Calculations on Sr2AlIrS5 in P3m1 with r2SCAN yield a cell volume V (Z = 1) of 201.6 Å³.
With HSE06, we obtain for CuPN2 in I-42d a cell volume V of 153.1 Å³, a number of atoms in the cell of 16 and a volume per atom of 9.571 Å³.
Calculations on NaSbS3 in R3c with PBEsol yield a cell volume V (hexagonal axes) of 675.4 Å³ and a number of atoms in the cell of 30.
With PBE+D3(BJ), we obtain for GeSSe in P3m1 a cell volume V (Z = 1) of 62.05 Å³.
Calculations on Y2TeSe in P4mm with PBEsol yield a cell volume V of 102.8 Å³, a number of atoms in the cell of 4 and a volume per atom of 25.69 Å³.
Calculations on PdCoSi4 in P4/mmm with PBEsol yield a cell volume V of 83.88 Å³, a number of atoms in the cell of 6 and a volume per atom of 13.98 Å³.
Calculations on Zr5Ga3 in P63/mcm with r2SCAN yield a cell volume V of 327.0 Å³ and a number of formula units Z of 2.
With r2SCAN, we obtain for Mn6NiZnSn in P3m1 a cell volume V (9 atoms) of 132.3 Å³.
With r2SCAN+rVV10, we obtain for MgScNi4 in F-43m a cell volume V of 309.6 Å³, a number of formula units Z of 4 and a volume per atom of 12.90 Å³.
Calculations on Y2CF2 in P-3m1 with r2SCAN yield a cell volume V of 73.50 Å³ and a number of atoms in the cell of 5.
Calculations on La2NH in R-3m with r2SCAN yield a cell volume V (hexagonal axes, 12 atoms) of 221.8 Å³.
With PET-OMat-S (machine-learned potential), we obtain for LiCdAsO4 in I-4 a cell volume V of 210.8 Å³ and a number of formula units Z of 2.
With PBE, we obtain for TiTaO4 in I41md a cell volume V (24 atoms) of 276.2 Å³.
With rev-vdW-DF2, we obtain for NaCl-type RbH a cell volume V of 211.9 Å³ and a number of atoms in the cell of 8.
Calculations on BaSrBi2Cu2S6 in Amm2 with r2SCAN yield a cell volume V of 562.1 Å³, a number of atoms in the cell of 24 and a volume per atom of 23.42 Å³.
With PBEsol, we obtain for K3Cr2P3S12 in P21/c a cell volume V of 2110 Å³, a number of formula units Z of 4 and a volume per atom of 26.37 Å³.